Calculated properties

Formula; Symmetry; Case; Functional; Remark; Result
InAl3P4; P-43m; Si on Al's site, in the growth that favours it most; r2SCAN with HSE06 band edges; -; "formation energy with Fermi level at valence band top (charge +1) -1.11 eV; formation energy with Fermi level at valence band top (charge 0) 1.22 eV; formation energy with Fermi level at valence band top (charge -1) 3.91 eV"
β-SrNH; -; Ba-for-Sr substitution, growth conditions giving the lowest defect formation energy; r2SCAN with HSE06 band edges; -; "formation energy with Fermi level at valence band top (charge +1) 0.19 eV; formation energy with Fermi level at valence band top (charge 0) 0.41 eV"
YBiSe3; P21/m; Bi on Y's site, in the growth that favours it most; r2SCAN+rVV10 with HSE06 band edges; further charges may be stable; formation energy with Fermi level at valence band top (charge 0) 0.05 eV
Bi1 Sb3 Te6; R3m, No. 160; Sb-site vacancy, lattice site 3a (0 0 0.6), growth environment most favourable for its incorporation; r2SCAN+rVV10 with HSE06 band edges; -; "formation energy with Fermi level at valence band top (charge +1) 1.17 eV; formation energy with Fermi level at valence band top (charge 0) 0.64 eV; formation energy with Fermi level at valence band top (charge -1) 0.64 eV; formation energy with Fermi level at valence band top (charge -2) 0.64 eV; formation energy with Fermi level at valence band top (charge -3) 0.65 eV"
Ag1 Na3 O2; Ibam, No. 72; H at an interstitial site, growth conditions giving the lowest defect formation energy; r2SCAN with HSE06 band edges; -; "formation energy with Fermi level at valence band top (charge +1) 0.62 eV; formation energy with Fermi level at valence band top (charge 0) 2.06 eV; formation energy with Fermi level at valence band top (charge -1) 4.05 eV"
Al1 Cu1 S1 Te1; Cc, No. 9; Mg-for-Al substitution, growth conditions giving the lowest defect formation energy; r2SCAN with HSE06 band edges; -; "formation energy with Fermi level at valence band top (charge 0) 1.22 eV; formation energy with Fermi level at valence band top (charge -1) 1.29 eV"
Al1 O6 Y3; Cmc2_1, No. 36; N-for-O substitution, lattice site 4a (0 0.45 0.71), growth environment most favourable for its incorporation; r2SCAN with HSE06 band edges; -; "formation energy with Fermi level at valence band top (charge +3) -1.50 eV; formation energy with Fermi level at valence band top (charge 0) 2.17 eV; formation energy with Fermi level at valence band top (charge -1) 4.32 eV"
4H-SiC; -; Be-for-C substitution, lattice site 2a (0 0 0.19), growth environment most favourable for its incorporation; r2SCAN with HSE06 band edges; further charges may be stable; formation energy with Fermi level at valence band top (charge -2) 9.60 eV